vdW-DF-C09 gives HfPd4Zn (F-43m, No. 216) a calculated E_gap of 0.00 eV.

r²SCAN+rVV10 gives Rb5LiBi2 (P6_3/mmc, No. 194) an electric field gradient Vzz at Li of -0.29 ×10²¹ V/m², an EFG asymmetry (Li) of 0.00, a magnitude of the Li quadrupole coupling constant of 0.277 MHz, a highest pure quadrupole resonance frequency of lithium of 0.138 MHz, an electric field gradient Vzz at Bi of -3.08 ×10²¹ V/m² and an EFG asymmetry (Bi) of 0.00.

r²SCAN gives HfRhAu (P4/nmm, No. 129) an interband ε2 at 3 eV of 18 and an interband ε2 at 5 eV of 12.

r²SCAN+U gives AgCu(SO4)2 (R-3, No. 148) a net spin moment of 0.17 μB per atom.

r²SCAN gives LaFeAl9 (P63/mmc) a mean Bader effective charge QB of La of 1.38 e, a mean Bader effective charge QB of Fe of -5.03 e and a mean Bader effective charge QB of Al of 0.41 e.

r²SCAN gives Fe2Sn3 (P-4c2, No. 116) a ρλ figure of merit along the worst transport axis of 391 ×10⁻¹⁶ Ω m² and a spin polarization of the current of 4 %.

r²SCAN+rVV10 predicts that C18H20N4NiO6 (P-1) has an effective valence band density of states (300 K) of 2.6e+20 per cm³, an energy separation to the next valence band of the same spin of 0.52 eV and a splitting between the highest spin-up and highest spin-down valence states of 0.25 eV.

r²SCAN+rVV10 gives amorphous Ge26Si7Te67 (remark: a learned potential made the glass) a harmonic phonon specific heat at 100 K of 0.178 J/g·K, a harmonic phonon specific heat at 150 K of 0.203 J/g·K, a harmonic phonon specific heat at 200 K of 0.215 J/g·K, a harmonic phonon specific heat at 250 K of 0.221 J/g·K, a harmonic phonon specific heat at 300 K of 0.225 J/g·K and a harmonic phonon specific heat at 400 K of 0.229 J/g·K.

r²SCAN+rVV10 with HSE06 band edges gives a bilayer with SiH on top of ZrSe2 (remark: this method failed a lab check: barrier for holes) an Ev(ZrSe2) - Ev(SiH) of -0.462 eV.

HSE06 gives LaCu2GaGe (I4mm) a lowest ω_opt(Γ) (< 0 if imaginary) of 67.23 1/cm.

r²SCAN gives CoTi4S8 (C2/m, No. 12) a μ0M of 0.074 T and a DOS spin polarization at EF of -30 %.

r²SCAN gives Cr2Rh3Pt4 (C2/m, No. 12) a Cr-3d N(EF) per eV per Cr atom of 1.02, a Rh-4d N(EF) per eV per Rh atom of 1.39 and a Pt-5d N(EF) per eV per Pt atom of 0.79.